At the DFT-HSE06 level, Cu2NiSn (P4/mmm, No. 123) (uniaxial strain ε = -3% along [110]) (remark: without LO-TO splitting) shows a top zone-centre optical mode of 242 cm^-1.
At the DFT (LDA) level, TiIrRhSn (I-4m2, No. 119) (remark: without LO-TO splitting) shows a top zone-centre optical mode of 262 cm^-1.
At the DFT-r2SCAN level, Mg3Al2O6 (R3m) (on the lattice of Mg3Ga2O6) (remark: without LO-TO splitting) shows a top zone-centre optical mode of 733 cm^-1.
According to SevenNet-l3i5 (machine-learned potential), Ti4CuAl3 (P3m1, No. 156) (remark: without LO-TO splitting) has a top zone-centre optical mode of 331 cm^-1.